Calculated properties

According to OFR2, Ba3NbFe2S9 (P-3m1) (at 1 GPa) has a calculated band gap of 0.00 eV.
At the r²SCAN level, Co5Mg2Ge4 (Fmmm) shows a calculated band gap of 0.00 eV.